DFT results

(11-20) rhombohedral LiZnIn3Bi4 surface (R3m) by r2SCAN+rVV10 => surface energy per unit area 0.46 J/m^2
(1 0 0) orthorhombic ordered Zr0.5Ti0.5GeO4 surface (Cmm2), 9.6 Å film by PET-OMAD-S+D3(BJ) (machine-learned potential) => surface energy per unit area 1.40 J/m^2
(0 0 1) monoclinic InPO4·2H2O surface, outermost layer H (out of OH2), subsurface OH (out of OH2), O, O, P, InOH, O2H, O2H, InOH, P, O, O and OH2 by r2SCAN => surface energy per unit area 0.43 J/m^2
(0 0 1) monoclinic K3CaHP2O8 surface (C2/m), outermost layer a half-occupied layer of KH, subsurface O by r2SCAN => surface energy per unit area 0.47 J/m^2
(10-12) hexagonal Cu2HfGa surface (P63/mmc) by r2SCAN => surface energy per unit area 2.00 J/m^2
(0 0 1) orthorhombic Sc5As4Te surface (Immm), outermost layer a half-occupied layer of ScTe, subsurface As by r2SCAN => surface energy per unit area 0.73 J/m^2
(11-22) trigonal LiFeSe2 surface (P3m1) by r2SCAN+rVV10 (remark: perhaps lowered by a distortion) => surface energy per unit area 0.36 J/m^2
(0 1 0) marcasite FeTe2 surface (Pnnm), no spin by r2SCAN => surface energy per unit area 0.95 J/m^2